Calculated properties

delafossite InCuO₂
functional: HSE
lattice thermal conductivity along a at 300 K by the Boltzmann equation in HSE06: 26.80 W/(m K)
lattice thermal conductivity along b at 300 K by the Boltzmann equation in HSE06: 26.80 W/(m K)
lattice thermal conductivity along c at 300 K by the Boltzmann equation in HSE06: 41.89 W/(m K)
free path beyond which half of the heat is carried at 300 K by the Boltzmann equation in HSE06: 182.3 nm
mean lattice thermal conductivity with one isotope of each element at 300 K by the Boltzmann equation in HSE06: 32.52 W/(m K)
share of the heat-carrying phonons' scattering that is by four-phonon collisions at 300 K by the Boltzmann equation in HSE06: 7.8 %

Ga2GeO5 (space group P-1)
functional: HSE
lattice thermal conductivity along a at 300 K by the Boltzmann equation in HSE06: 9.29 W/(m K)
lattice thermal conductivity along b at 300 K by the Boltzmann equation in HSE06: 7.64 W/(m K)
lattice thermal conductivity along c at 300 K by the Boltzmann equation in HSE06: 9.35 W/(m K)
free path beyond which half of the heat is carried at 300 K by the Boltzmann equation in HSE06: 86.4 nm
mean lattice thermal conductivity with one isotope of each element at 300 K by the Boltzmann equation in HSE06: 8.70 W/(m K)
share of the heat-carrying phonons' scattering that is by four-phonon collisions at 300 K by the Boltzmann equation in HSE06: 4.3 %